Compound & Space group & Method & Heat capacity at constant volume (50 K) [J/(mol K)] & Heat capacity at constant volume (100 K) [J/(mol K)] & Heat capacity at constant volume (200 K) [J/(mol K)] & Heat capacity at constant volume (298 K) [J/(mol K)] & Heat capacity at constant volume (600 K) [J/(mol K)] & Heat capacity at constant volume (1000 K) [J/(mol K)] \\
\hline
double perovskite Nd2CoMnO6 & - & r2SCAN+U & 28 & 79 & 158 & 197 & 234 & 244 \\
C4H2N3O4Rb & P2_1/c & r2SCAN+rVV10 & 49 & 88 & 133 & 168 & 249 & 300 \\